* ordered TlBr0.8I0.2 (C2/m, No. 12): PET-OMAD-S (machine-learned potential) unit cell volume 723.4 Å³, number of atoms in the cell 20
* Ca2PdPtSn4 (Amm2, No. 38): DFT (r2SCAN) unit cell volume 371.0 Å³, number of formula units Z 2, volume per atom 23.19 Å³
* Zn2SeBr2 (P-4m2, No. 115): HSE06+D3 unit cell volume 258.2 Å³, number of atoms in the cell 10
* Sc4CP2 (I4/mmm, No. 139): OFR2 unit cell volume 245.6 Å³, number of formula units Z 2
* YRu2In2C (P4/mmm): optPBE-vdW unit cell volume 108.5 Å³, number of atoms in the cell 6
* ScGa2AlN4 (P-42m, No. 111): revTPSS unit cell volume 96.17 Å³, number of atoms in the cell 8, volume per atom 12.02 Å³
* RbK2TlBr4 (P2/m, No. 10): DFT (r2SCAN) unit cell volume (Z = 1) 301.6 Å³
* Tl2PdAs2Se5 (C2/c): r2SCAN+rVV10 unit cell volume 1049 Å³, number of formula units Z 4
* cubic barium metatitanate: DFT (PBE) unit cell volume (5 atoms) 64.83 Å³
* CuZr3N4 (I4/mmm, No. 139): DFT (r2SCAN) unit cell volume 187.8 Å³, number of formula units Z 2
* B1-MoN (Fm-3m): SevenNet-0 (machine-learned potential) unit cell volume (8 atoms) 82.62 Å³
* Be3ZnS2Se2 (R3m, No. 160): DFT (PBEsol) unit cell volume (hexagonal axes, Z = 3) 403.0 Å³
* Ni2VGa (Fm-3m): PET-OMATPES (a learned potential that was trained on r2SCAN), at its own relaxed structure and not DFT's unit cell volume 189.6 Å³, number of formula units Z 4
* Ru2AgGe (Amm2, No. 38): DFT (r2SCAN) unit cell volume 2342 Å³, number of atoms in the cell 160
* Mg2GeSn3O6 (Cm, No. 8): hybrid DFT (HSE06) unit cell volume (24 atoms) 417.1 Å³, volume per atom 17.38 Å³
* In2Al2PSb3 (R3m, No. 160): GAM unit cell volume (hexagonal axes) 757.8 Å³, number of formula units Z 3